Computed values

| crystal | symmetry | system | functional | result |
|---|---|---|---|---|
| hexagonal intermetallic RuCu | P-6m2 | (11-20) slab, 6.5 Å thick layer | DFT-r2SCAN | mean distance to the nearest neighbour 2.469 Å; distance between the film's outermost nuclei 4.996 Å; shortest distance between two atoms 2.418 Å |
| orthorhombic barium copper oxide (BaCu3O4) | Cmmm | uniaxially strained by +4.5% along [001], zero transverse strain | DFT-r2SCAN | mean distance to the nearest neighbour 2.041 Å; longest distance from Cu to its first shell of neighbours 1.937 Å |
| tetragonal intermetallic NbAu | P4/mmm | +2% biaxial strain in (001), no Poisson relaxation | DFT-r2SCAN | mean distance to the nearest neighbour 2.938 Å; shortest distance from Nb to its first shell of neighbours 2.938 Å; longest distance from Nb to its first shell of neighbours 2.951 Å |
| trigonal mercury zinc sulfide (HgZn2S3) | P3m1 | (11-20) slab, 9.7 Å thick layer | DFT-HSE06 | mean distance to the nearest neighbour 2.338 Å; distance between the film's outermost nuclei 8.663 Å; shortest distance between two atoms 2.257 Å |
| LuPd2Sn | Fm-3m | +1.5% shear strain between [001] and [110] | DFT-r2SCAN | mean distance to the nearest neighbour 2.857 Å; shortest distance from Sn to its first shell of neighbours 2.849 Å; longest distance from Sn to its first shell of neighbours 2.927 Å |
| trigonal LaBiGeN2O2 | P3m1 | using the LaLuGeN2O2 cell parameters | DFT-PBEsol | mean distance to the nearest neighbour 2.034 Å; mean distance from the Bi site to its 7 nearest neighbours 2.410 Å |
| hexagonal PbCdSSe | P63mc | using the HgCdSSe cell parameters | DFT-HSE06 | mean distance to the nearest neighbour 2.524 Å; mean distance from the Pb site to its 4 nearest neighbours 2.715 Å |
| rhombohedral barium cobalt nickel oxide (BaCoNi3O8) | R-3m | using the CaCoNi3O8 cell parameters | DFT-PBEsol | mean distance to the nearest neighbour 1.885 Å; mean distance from the Ba site to its 6 nearest neighbours 2.440 Å |